Computed values

- rock-salt TiC [Fm-3m]: GFN1-xTB (tight binding) unit cell volume 78.40 Å³, number of atoms in the cell 8
- PtCoFe₆ [No. 123]: SevenNet-l3i5 (machine-learned potential) volume of the conventional unit cell 96.91 Å³, number of atoms in the cell 8
- C₂₀H₃₂MnN₆O₁₂ [No. 2]: r2SCAN+rVV10 unit-cell volume (Z = 1) 634.0 Å³, volume per atom 8.930 Å³
- YPd5Al2 [I4/mmm]: PBEsol unit cell volume 246.4 Å³, number of formula units Z 2